First-principles data

Formula & Space group & Method & Result \\
\hline
Na2Zn2Si2O7 & Ama2 & r2SCAN & unit cell volume 638.6 Å³; number of atoms in the cell 52 \\
Tl6WO12 & R-3 & r2SCAN & unit cell volume (hexagonal axes) 780.5 Å³; number of formula units Z 3 \\
ZnZrSc2N & P4/mmm, #123 & r2SCAN & unit cell volume (Z = 1) 84.80 Å³; volume per atom 16.96 Å³ \\
monoclinic HfO2 & P21/c, #14 & MACE-MPA-0+D3(BJ) (machine-learned potential) & unit cell volume 138.8 Å³; number of atoms in the cell 12 \\
manganotapiolite (Ta2MnO6) & - & r²SCAN+rVV10 & unit cell volume 209.9 Å³; number of atoms in the cell 18 \\
Rh2TiHf3 & P4mm, #99 & PET-MAD-S 1.6 (machine-learned potential) & unit cell volume (6 atoms) 107.1 Å³ \\
TaAc2LiO6 & P21/c, #14 & PBEsol & unit cell volume (20 atoms) 264.4 Å³; volume per atom 13.22 Å³ \\
KAg2Sb & Fm-3m & PET-OMat-S (machine-learned potential) & unit cell volume (16 atoms) 391.4 Å³; volume per atom 24.46 Å³ \\
PtPd2Rb6 & P-3m1, #164 & PBE & unit cell volume (9 atoms) 404.1 Å³; volume per atom 44.90 Å³ \\
Hf4SbC2As & P-6m2, #187 & r2SCAN & unit cell volume 132.5 Å³; number of atoms in the cell 8 \\
PbCuLa & P63/mmc, #194 & PET-OMat-S (machine-learned potential) & unit cell volume (6 atoms) 154.9 Å³; volume per atom 25.82 Å³ \\
Au2SbAsTe2 & P21/c, #14 & r2SCAN & unit cell volume (24 atoms) 656.2 Å³ \\
Li2ClF & P4/mmm, #123 & PBE & unit cell volume 52.80 Å³; number of atoms in the cell 4 \\
SnCa6SiN2 & Fm-3m, #225 & MACE-MPA-0 (machine-learned potential) & unit cell volume 966.9 Å³; number of atoms in the cell 40 \\
InAl5As6 & Pmm2 & PBEsol & unit cell volume 284.5 Å³; number of formula units Z 1 \\
CuAuAgZn4 & P2/m & PBEsol & unit cell volume 211.8 Å³; number of formula units Z 2; volume per atom 15.13 Å³ \\
Ni2Ag3Cl10 & C2/m, #12 & r²SCAN+U+rVV10 & unit cell volume 662.1 Å³; number of formula units Z 2 \\
Pb3SnSe3Te & R3m, #160 & r²SCAN+SOC & unit cell volume (hexagonal axes, 24 atoms) 805.4 Å³ \\
BaSrSe2O6 & R-3, #148 & r2SCAN & unit cell volume (hexagonal axes) 539.1 Å³; number of atoms in the cell 30; volume per atom 17.97 Å³ \\
RhIr2Te3S6 & C2/m, #12 & PET-OMAD-S (machine-learned potential) & unit cell volume (Z = 2) 502.6 Å³ \\
MoVC2 & P4/mmm, #123 & LDA & unit cell volume 37.52 Å³; number of atoms in the cell 4 \\
SnSc2As & R-3m, #166 & r2SCAN & unit cell volume (hexagonal axes, Z = 3) 272.8 Å³; volume per atom 22.73 Å³ \\
Cd2STe & R3m, #160 & PBE & unit cell volume (hexagonal axes, 12 atoms) 371.3 Å³ \\
Sn3La6Se2 & I4/mmm, #139 & PBEsol & unit cell volume (22 atoms) 765.3 Å³; volume per atom 34.78 Å³ \\